Simulation summary

Mn4Co8Ga3As [No. 166] | DFT-r2SCAN | calculated band-gap energy: 0.00 eV
CaZr(AsO4)2 [I-4m2] | an optimally tuned hybrid with spin-orbit coupling | calculated band-gap energy: 6.85 eV